Computed values

r2SCAN+rVV10 predicts that LiPd(0001) (P-6m2) deposited on YAlO₃(001) (Pnma) (remark: this method failed a lab check: work of separation) has a work of interfacial separation of 1.60 J/m2.
r2SCAN+rVV10 predicts that TiGe₂(010) (Fddd) deposited on BaSnF₆(11-20) (R-3) (remark: this method failed a lab check: work of separation) has a work of interfacial separation of 0.34 J/m2.
r2SCAN+rVV10 predicts that I41/amd Sn(100) on P21212 As2SO6(001) (remark: this method failed a lab check: work of separation) has a work of interfacial separation of 0.28 J/m2.
r2SCAN+rVV10 gives Li(110) (Im-3m) deposited on CoGa(110) (Pm-3m) a work of interfacial separation of 2.03 J/m2, a d_min (film–substrate) of 2.42 angstrom and a V_CPD of -1.71 eV.
r2SCAN+rVV10 predicts that TiN(100) (Fm-3m) deposited on Sr₃SiO₅(101) (P4/ncc) (remark: this method failed a lab check: work of separation) has a work of interfacial separation of 1.31 J/m2.
r2SCAN+rVV10 predicts that P42/nmc Zn3P2(001) on F-43m GaAs(100) has a work of interfacial separation of 0.773 J/m2, a d_min (film–substrate) of 2.43 angstrom and an interface dipole Δ of 0.0314 eV.
r2SCAN+rVV10 gives P-3m1 AgScSe2(10-10) on Pnma SnS(100) a work of interfacial separation of 0.36 J/m2, a d_min (film–substrate) of 2.84 angstrom and an interface dipole Δ of 0.86 eV.
r2SCAN+rVV10 gives W(110) (Im-3m) deposited on SnO(001) (P4/nmm) (remark: this method failed a lab check: work of separation) a work of interfacial separation of 1.62 J/m2.
r2SCAN+rVV10 predicts that Fm-3m KBr(100) on P4/mmm K2PdCl4(001) has a work of interfacial separation of 0.225 J/m2, a d_min (film–substrate) of 3.20 angstrom and an interface dipole Δ of 1.21 eV.
r2SCAN+rVV10 predicts that R-3m RbErO2(0001) on I41/amd YPO4(100) has a work of interfacial separation of 0.306 J/m2, a d_min (film–substrate) of 3.13 angstrom and an interface dipole Δ of -0.646 eV.
r2SCAN+rVV10 gives SnS₂(0001) (P-3m1) deposited on Cs₂ZrCl₆(111) (Fm-3m) a work of interfacial separation of 0.244 J/m2, a d_min (film–substrate) of 3.74 angstrom and an interface dipole Δ of 0.136 eV.
r2SCAN+rVV10 predicts that VRh₃(110) (Pm-3m) deposited on W(110) (Im-3m) has a work of interfacial separation of 5.32 J/m2, a d_min (film–substrate) of 2.47 angstrom and a V_CPD of -0.677 eV.
r2SCAN+rVV10 gives Re(0001) in contact with Ti-ended tetragonal perovskite-type PbTiO₃(100) (remark: this method failed a lab check: a work of adhesion's change between two substrates) a work of separation (WoS) of 1.92 J/m2, a work of adhesion Wad (at most 2γ_metal) of 1.92 J/m2 and a contact angle (CA) of 114 °.
r2SCAN+rVV10 gives I4/mmm Na2HgO2(001) on Cmcm Ca3VN3(001) a work of interfacial separation of 1.72 J/m2, a d_min (film–substrate) of 1.73 angstrom and an interface dipole Δ of -0.75 eV.
r2SCAN+rVV10 gives Pm-3m BaNbO3(100) on P41212 Ti5Si4(001) a work of interfacial separation of 2.60 J/m2, a d_min (film–substrate) of 1.87 angstrom and a V_CPD of -0.963 eV.
r2SCAN+rVV10 predicts that V₂GaC(0001) (P6₃/mmc) deposited on W(111) (Im-3m) has a work of interfacial separation of 4.71 J/m2, a d_min (film–substrate) of 2.37 angstrom and a V_CPD of 0.601 eV.
r2SCAN+rVV10 predicts that IrO₂(100) (P4₂/mnm) deposited on SrTiO₃(110) (Pm-3m) (remark: this method failed a lab check: work of separation) has a work of interfacial separation of 2.39 J/m2.
r2SCAN+rVV10 gives NiS in bilayer form (remark: this method failed a lab check: work of separation) an interlayer separation energy of 0.448 J/m2.
r2SCAN+rVV10 gives AlInP₂(112) (P-4m2) [zincblende (110)] deposited on Ga₂AsP(100) (P-4m2) [zincblende (110)], fit 3 a work of separation (WoS) of 2.04 J/m2, a closest approach of atoms across the junction of 2.34 angstrom and an interface dipole Δ of -0.12 eV.
r2SCAN+rVV10 gives CoPt(100) (P4/mmm) deposited on Y₂Si₂O₇(110) (C2/m) (remark: this method failed a lab check: work of separation) a work of interfacial separation of 1.19 J/m2.
r2SCAN+rVV10 gives HoRh(110) (Pm-3m) deposited on Zr(10-11) (P6₃/mmc) a work of interfacial separation of 3.06 J/m2, a d_min (film–substrate) of 2.55 angstrom and a V_CPD of -0.07 eV.
r2SCAN+rVV10 predicts that Fm-3m TaC(100) on P63/mmc MoTe2(0001) (remark: this method failed a lab check: work of separation) has a work of interfacial separation of 0.82 J/m2.
r2SCAN+rVV10 predicts that Au(001) in contact with Ga₂O₃(01−12) (corundum type) (remark: this method failed a lab check: a work of adhesion's change between two substrates) has a work of separation (WoS) of 1.03 J/m2, a work of adhesion Wad (at most 2γ_metal) of 1.03 J/m2 and a contact angle (CA) of 105 °.
r2SCAN+rVV10 predicts that TiO₂(101) (P4₂/mnm) deposited on PbBr₂(001) (Pnma) has a work of interfacial separation of 0.48 J/m2, a d_min (film–substrate) of 2.67 angstrom and an interface dipole Δ of 0.20 eV.